According to r2SCAN meta-GGA, CsRbCaH4 (space group I4mm) has an electron effective mass of 0.79 electron masses.

According to r2SCAN meta-GGA, Zr4Ir7Ga6 (space group No. 229) has a states at the Fermi level of 0.81 per eV per atom.

At the r2SCAN meta-GGA level, SrIr2Sn2 (space group No. 129) shows a states at the Fermi level of 0.47 per eV per atom.

At the RPA+ on r2SCAN's orbitals level, diffusion of Ga-site Si via Ga vacancies in gallium sesquioxide (Ga2O3) (β-phase, q=-2) (remark: r2SCAN's barrier changed by +0.40 eV from the smaller supercell to the larger, so it may not be converged in the cell's size; this method missed its lab check) shows a migration barrier (within the (1 0 0) plane) of 3.16 eV.

According to r2SCAN+rVV10, Cs3TlBr4 (space group P2/c) has an electron effective mass of 0.83 electron masses.

According to r2SCAN meta-GGA, yttrium disilicide (YSi2) (space group No. 12) has a calculated band gap of 0.00 eV. When YSi2 (phase not stated) is measured, the band gap is 0 eV (metallic, no gap).

At the r2SCAN+U level, SrLaVO4 (space group No. 9) shows an electron density of states mass of 6.1 m_e, an effective density of conduction states at 300 K of 3.8e+20 per cm³, a distance to the next conduction band of its spin of 0.00 eV, a hole mass of 3.7 m_e, a hole density of states mass of 8.6 m_e and an effective density of valence states at 300 K of 6.3e+20 per cm³.

According to r2SCAN+U, ZnNiAu2O6 (space group No. 15) has a states at the Fermi level of 0.40 per eV per atom.